Calculated properties

orthorhombic KTiOSe (space group Pmm2) was studied in SevenNet-0 (machine-learned potential) (remark: doubtful: it relaxed to a cell whose proportions differ from the given one's by over 8%), where its cell volume (Z = 1) equals 97.57 Å³.